Computed values

Compound	Space group	System	Theory	Remark	Result	experimental value
BaCaLa2In4	R-3m	-	r²SCAN	-	energy above hull 75 meV/atom; cohesive energy 3.25 eV/atom; states at Fermi level 0.62 per eV per atom; unenhanced Sommerfeld coefficient 11.60 mJ/(mol K²); density 5.87 g/cm³	-
Hf5Ge4	Pnma	-	r²SCAN	-	energy above hull 0.0 meV/atom; cohesive energy 6.02 eV/atom; states at Fermi level 0.36 per eV per atom; unenhanced Sommerfeld coefficient 7.65 mJ/(mol K²); density 11.74 g/cm³; formation energy with spin-orbit coupling -0.765 eV/atom	-
Ca2NiMnO6	P312, no. 149	-	r2SCAN+U	-	isochoric heat capacity (50 K) 17 J/(mol K); isochoric heat capacity (100 K) 61 J/(mol K); isochoric heat capacity (200 K) 139 J/(mol K); isochoric heat capacity (298 K) 184 J/(mol K); isochoric heat capacity (600 K) 230 J/(mol K); isochoric heat capacity (1000 K) 242 J/(mol K)	-
PdSn3	Cmce, no. 64	-	r²SCAN	-	energy above hull 50 meV/atom; cohesive energy 3.67 eV/atom; states at Fermi level 0.38 per eV per atom; unenhanced Sommerfeld coefficient 3.60 mJ/(mol K²); density 8.36 g/cm³; formation energy with spin-orbit coupling -0.197 eV/atom	-
tristrontium dibismuthide (Sr3Bi2)	R-3, no. 148	-	r2SCAN+rVV10	-	isochoric heat capacity (50 K) 77.5 J/(mol K); isochoric heat capacity (100 K) 109.0 J/(mol K); isochoric heat capacity (200 K) 120.5 J/(mol K); isochoric heat capacity (298 K) 122.5 J/(mol K); isochoric heat capacity (600 K) 124.0 J/(mol K); isochoric heat capacity (1000 K) 124.5 J/(mol K)	-
Y4SiSe2S	P2/m, no. 10	-	r²SCAN	-	energy above hull 6 meV/atom; cohesive energy 5.53 eV/atom; states at Fermi level 0.33 per eV per atom; unenhanced Sommerfeld coefficient 6.24 mJ/(mol K²); density 5.03 g/cm³	-
Sc2FeAl4Ge2	I4/mmm	(100) surface, 4.0 Å film	PBEsol+DMFT	-	electronic heat capacity coefficient γ 45.360 mJ/(mol K²)	-
LaPtNiIn2	P4/nmm, no. 129	-	PBEsol+DMFT	-	electronic heat capacity coefficient γ 10.550 mJ/(mol K²)	-
Ni6PdCo	P4/mmm, no. 123	-	PBEsol+DMFT	-	electronic heat capacity coefficient γ 207.44 mJ/(mol K²)	-
Sr8CoMn2N8	C2/m, no. 12	-	r²SCAN	-	energy above hull 0.0 meV/atom; cohesive energy 4.21 eV/atom; states at Fermi level 0.22 per eV per atom; unenhanced Sommerfeld coefficient 9.7 mJ/(mol K²); density 4.58 g/cm³	-
Mo2Rh3Co3	Amm2	-	PBEsol+DMFT	-	electronic heat capacity coefficient γ 29.712 mJ/(mol K²)	-
Fe2Ni3	R-3m, no. 166	-	r²SCAN	-	energy above hull 105 meV/atom; cohesive energy 4.67 eV/atom; states at Fermi level 0.82 per eV per atom; unenhanced Sommerfeld coefficient 9.65 mJ/(mol K²); density 8.63 g/cm³	-
CdBeSe2	Cm	-	r²SCAN	-	vibrational entropy (50 K) 18.8 J/(mol K); vibrational entropy (100 K) 48.4 J/(mol K); vibrational entropy (200 K) 96.0 J/(mol K); vibrational entropy (298 K) 130.0 J/(mol K); vibrational entropy (600 K) 195.6 J/(mol K); vibrational entropy (1000 K) 245.6 J/(mol K)	-
Se-Ge-Si glass (34 at.% Ge and 31 at.% Si, balance Se)	-	-	r2SCAN+rVV10	a learned potential made the glass	vibrational entropy at 300 K 3.88 k_B per atom; zero-point energy 38.8 meV/atom	-
Ti3FeRu2	P4/mmm, no. 123	-	r²SCAN	-	energy above hull 6 meV/atom; cohesive energy 5.85 eV/atom; states at Fermi level 0.24 per eV per atom; unenhanced Sommerfeld coefficient 3.48 mJ/(mol K²); density 7.94 g/cm³	-
Mn5Pd	P-3m1, no. 164	-	PBEsol+DMFT	-	electronic heat capacity coefficient γ 33.258 mJ/(mol K²)	-
ZrPd2Ga	P6_3/mmc, no. 194	-	PBEsol+DMFT	-	electronic heat capacity coefficient γ 7.380 mJ/(mol K²)	-
barium hydroxide iodide (Ba(OH)I)	Pnma, no. 62	-	r2SCAN+rVV10	-	vibrational entropy (50 K) 27.2 J/(mol K); vibrational entropy (100 K) 58.8 J/(mol K); vibrational entropy (200 K) 103.6 J/(mol K); vibrational entropy (298 K) 134.8 J/(mol K); vibrational entropy (600 K) 194.8 J/(mol K); vibrational entropy (1000 K) 240.8 J/(mol K)	-
titanium mononitride (TiN)	P-6m2, no. 187	-	PBEsol+DMFT	-	electronic heat capacity coefficient γ 8.732 mJ/(mol K²)	TiN (Fm-3m): Sommerfeld coefficient 2.5 mJ/(mol K²) (low-temperature specific heat)
boron aluminum germanium silicon oxide glass (B0.55Al0.24Ge0.12Si0.09O1.605)	-	-	r2SCAN+rVV10	a learned potential made the glass; the cells have voids	vibrational entropy at 300 K 1.73 k_B per atom; zero-point energy 112 meV/atom	-
Ti4GaC2Se	P-6m2	-	r²SCAN	-	energy above hull 23 meV/atom; cohesive energy 5.93 eV/atom; states at Fermi level 0.26 per eV per atom; unenhanced Sommerfeld coefficient 4.80 mJ/(mol K²); density 5.58 g/cm³	-
TiFeIrSn	F-43m	-	r²SCAN	-	energy above hull 106 meV/atom; cohesive energy 5.37 eV/atom; states at Fermi level 0.33 per eV per atom; unenhanced Sommerfeld coefficient 3.16 mJ/(mol K²); density 11.31 g/cm³; formation energy with spin-orbit coupling -0.430 eV/atom	-
La5In2Sb	I4/mcm, no. 140	-	r²SCAN	-	energy above hull 27 meV/atom; cohesive energy 4.11 eV/atom; states at Fermi level 0.96 per eV per atom; unenhanced Sommerfeld coefficient 18.00 mJ/(mol K²); density 6.62 g/cm³; formation energy with spin-orbit coupling -0.739 eV/atom	-
Ca3YTi4O12	Pm, no. 6	-	r2SCAN+U	-	vibrational entropy (50 K) 12 J/(mol K); vibrational entropy (100 K) 70 J/(mol K); vibrational entropy (200 K) 228 J/(mol K); vibrational entropy (298 K) 370 J/(mol K); vibrational entropy (600 K) 678 J/(mol K); vibrational entropy (1000 K) 922 J/(mol K)	-
Ni3GaTe2	P63/mmc	sheet, 4 layers	PBEsol+DMFT	-	electronic heat capacity coefficient γ 10.668 mJ/(mol K²)	-
Zr5Fe4Rh	P4/mmm, no. 123	-	PBEsol+DMFT	-	electronic heat capacity coefficient γ 37.60 mJ/(mol K²)	-
Sc4Rh7Ge6	Im-3m, no. 229	-	r²SCAN	-	vibrational entropy (50 K) 36 J/(mol K); vibrational entropy (100 K) 155 J/(mol K); vibrational entropy (200 K) 376 J/(mol K); vibrational entropy (298 K) 529 J/(mol K); vibrational entropy (600 K) 814 J/(mol K); vibrational entropy (1000 K) 1028 J/(mol K)	-
BiMnWO6	Cc, no. 9	-	r2SCAN+U	-	isochoric heat capacity (50 K) 36.9 J/(mol K); isochoric heat capacity (100 K) 79.2 J/(mol K); isochoric heat capacity (200 K) 140.4 J/(mol K); isochoric heat capacity (298 K) 173.7 J/(mol K); isochoric heat capacity (600 K) 208.8 J/(mol K); isochoric heat capacity (1000 K) 218.7 J/(mol K)	-
SrPdAuSi2	I-4m2, no. 119	-	r²SCAN	-	energy above hull 19 meV/atom; cohesive energy 4.37 eV/atom; states at Fermi level 0.41 per eV per atom; unenhanced Sommerfeld coefficient 4.85 mJ/(mol K²); density 7.77 g/cm³; formation energy with spin-orbit coupling -0.653 eV/atom	-
BaCr(PO4)2	C2/m	-	r2SCAN+U	-	isochoric heat capacity (50 K) 34 J/(mol K); isochoric heat capacity (100 K) 83 J/(mol K); isochoric heat capacity (200 K) 154 J/(mol K); isochoric heat capacity (298 K) 198 J/(mol K); isochoric heat capacity (600 K) 260 J/(mol K); isochoric heat capacity (1000 K) 283 J/(mol K)	-
DyY2PdIn5	Amm2	-	PBEsol+DMFT	-	electronic heat capacity coefficient γ 7.227 mJ/(mol K²)	-
PdF3	P321	-	r²SCAN	-	energy above hull 69 meV/atom; cohesive energy 3.10 eV/atom; states at Fermi level 0.23 per eV per atom; unenhanced Sommerfeld coefficient 2.20 mJ/(mol K²); density 4.77 g/cm³	-